Calculated properties

portlandite (slaked lime), negative charge carriers (e⁻); r2SCAN + SOC; Seebeck coefficient at 600 K (doping 1e+18 per cm³) -494 μV/K; Seebeck coefficient at 600 K (doping 1e+19 per cm³) -298 μV/K; Seebeck coefficient at 600 K (doping 1e+20 per cm³) -125 μV/K
AlBiPd2Zr2 in I-42d, negative charge carriers (e⁻); HSE06 + SOC; Seebeck coefficient at 600 K (doping 1e+18 per cm³) -583 μV/K; Seebeck coefficient at 600 K (doping 1e+19 per cm³) -411 μV/K; Seebeck coefficient at 600 K (doping 1e+20 per cm³) -228 μV/K; Seebeck coefficient at 600 K (doping 1e+21 per cm³) -81 μV/K
RhF3 in R-3c, holes; r2SCAN + SOC (remark: The undoped crystal's own electrons and holes change the coefficient by 10 μV/K or more up to 10¹⁸ per cm³ at 900 K, and the second set's often at heavier doping and lower temperature too. Those values hang on the gap, and on giving electrons and holes the same relaxation time. r2SCAN usually makes a gap too narrow. HSE06 gives these bands a gap of 3.12 eV); Seebeck coefficient at 600 K (doping 1e+18 per cm³) 811 μV/K; Seebeck coefficient at 600 K (doping 1e+19 per cm³) 613 μV/K; Seebeck coefficient at 600 K (doping 1e+20 per cm³) 417 μV/K; Seebeck coefficient at 600 K (doping 1e+21 per cm³) 234 μV/K
Hf2TeS6 in C2/m, holes; r2SCAN + SOC (remark: The undoped crystal's own electrons and holes change the coefficient by 10 μV/K or more up to 10¹⁸ per cm³ at 900 K, and the second set's often at heavier doping and lower temperature too. Those values hang on the gap, and on giving electrons and holes the same relaxation time. r2SCAN usually makes a gap too narrow. HSE06 gives these bands a gap of 1.75 eV); Seebeck coefficient at 600 K (doping 1e+18 per cm³) 692 μV/K; Seebeck coefficient at 600 K (doping 1e+19 per cm³) 494 μV/K; Seebeck coefficient at 600 K (doping 1e+20 per cm³) 297 μV/K; Seebeck coefficient at 600 K (doping 1e+21 per cm³) 107 μV/K
hafnium molybdate (HfMo2O8) in P-3m1, free holes; HSE06 + SOC; Seebeck coefficient at 600 K (doping 1e+18 per cm³) 845 μV/K; Seebeck coefficient at 600 K (doping 1e+19 per cm³) 647 μV/K; Seebeck coefficient at 600 K (doping 1e+20 per cm³) 449 μV/K; Seebeck coefficient at 600 K (doping 1e+21 per cm³) 252 μV/K
cubic cesium silver indium chloride, negative charge carriers (e⁻); r2SCAN + SOC; Seebeck coefficient at 600 K (doping 1e+18 per cm³) -429 μV/K; Seebeck coefficient at 600 K (doping 1e+19 per cm³) -236 μV/K; Seebeck coefficient at 600 K (doping 1e+20 per cm³) -82 μV/K
BaCu2F2S2Sr in P4mm, negative charge carriers (e⁻); r2SCAN + SOC; Seebeck coefficient at 600 K (doping 1e+18 per cm³) -566 μV/K; Seebeck coefficient at 600 K (doping 1e+19 per cm³) -369 μV/K; Seebeck coefficient at 600 K (doping 1e+20 per cm³) -180 μV/K; Seebeck coefficient at 600 K (doping 1e+21 per cm³) -44 μV/K
ordered Mg0.25Zn0.75O in Cm, negative charge carriers (e⁻); r2SCAN + SOC; Seebeck coefficient at 600 K (doping 1e+18 per cm³) -407 μV/K; Seebeck coefficient at 600 K (doping 1e+19 per cm³) -217 μV/K; Seebeck coefficient at 600 K (doping 1e+20 per cm³) -74 μV/K
rock-salt lanthanum antimonide in Fm-3m, negative charge carriers (e⁻); HSE06 + SOC; Seebeck coefficient at 600 K (doping 1e+18 per cm³) -20 μV/K; Seebeck coefficient at 600 K (doping 1e+19 per cm³) -21 μV/K; Seebeck coefficient at 600 K (doping 1e+20 per cm³) -25 μV/K; Seebeck coefficient at 600 K (doping 1e+21 per cm³) -33 μV/K
C6H4BaN2O5 in P-1, free holes; r2SCAN + SOC; Seebeck coefficient at 600 K (doping 1e+18 per cm³) 768 μV/K; Seebeck coefficient at 600 K (doping 1e+19 per cm³) 569 μV/K; Seebeck coefficient at 600 K (doping 1e+20 per cm³) 370 μV/K; Seebeck coefficient at 600 K (doping 1e+21 per cm³) 168 μV/K
AuLi3S2 in Ibam, negative charge carriers (e⁻); r2SCAN + SOC; Seebeck coefficient at 600 K (doping 1e+18 per cm³) -533 μV/K; Seebeck coefficient at 600 K (doping 1e+19 per cm³) -336 μV/K; Seebeck coefficient at 600 K (doping 1e+20 per cm³) -155 μV/K; Seebeck coefficient at 600 K (doping 1e+21 per cm³) -33 μV/K
La3Ge3Cl2 in C2/m, holes; r2SCAN + SOC (remark: The undoped crystal's own electrons and holes change the coefficient by 10 μV/K or more up to 10²¹ per cm³ at 300 K, up to 10²¹ at 600 K and up to 10²¹ at 900 K, and the second set's often at heavier doping and lower temperature too. Those values, of which some even have their sign reversed, hang on the overlap, and on giving electrons and holes the same relaxation time. r2SCAN can close a real gap. HSE06 gives these bands no gap); Seebeck coefficient at 600 K (doping 1e+18 per cm³) -20 μV/K; Seebeck coefficient at 600 K (doping 1e+19 per cm³) -20 μV/K; Seebeck coefficient at 600 K (doping 1e+20 per cm³) -21 μV/K; Seebeck coefficient at 600 K (doping 1e+21 per cm³) -29 μV/K